hexagonal close-packed Ru by r²SCAN → volume of the unit cell 27.12 Å³, number of atoms in the cell 2
YAuOSe (space group Cmme) by HSE → volume of the unit cell (Z = 4) 300.5 Å³
TaSiC2 (space group No. 156) by r2SCAN+D3(BJ)-ATM → volume of the unit cell 97.44 Å³, number of formula units Z 2, volume per atom 12.18 Å³
MnFe (space group No. 221) by GGA-PBEsol → volume of the unit cell (Z = 1) 21.31 Å³
CaBa (space group No. 164) by HSE → volume of the unit cell 219.3 Å³, number of formula units Z 2
hcp Re (space group P63/mmc) by GGA-PBEsol → volume of the unit cell 29.12 Å³, number of atoms in the cell 2
NiScSi3 (space group No. 65) by r²SCAN → volume of the unit cell (20 atoms) 301.6 Å³, volume per atom 15.08 Å³
Pb2SrTe3 (space group No. 164) by SCAN → volume of the unit cell (6 atoms) 213.9 Å³
Cs2Sb (space group No. 62) by PBE+D3 → volume of the unit cell (24 atoms) 1139 Å³
Ni2Co (space group No. 164) by r²SCAN → volume of the unit cell (3 atoms) 31.70 Å³, volume per atom 10.57 Å³
MoMgO4 (space group No. 141) by r²SCAN → volume of the unit cell (24 atoms) 300.2 Å³
CaNiVO(PO4)2 (space group Pnma) by r2SCAN+U → volume of the unit cell 663.6 Å³, number of atoms in the cell 56, volume per atom 11.85 Å³
MoTi5 (space group No. 2) by EAM (force field) → volume of the unit cell 104.3 Å³, number of formula units Z 1, volume per atom 17.38 Å³
zinc blende AlP (space group No. 216) by r²SCAN → volume of the unit cell 163.9 Å³, number of atoms in the cell 8
C2H14F4O5SeZr (space group P-1) by SevenNet-0+D3(BJ) (machine-learned potential) → volume of the unit cell (54 atoms) 527.2 Å³
Rh3PdPt2O6 (space group C2/m) by r²SCAN → volume of the unit cell (Z = 2) 286.2 Å³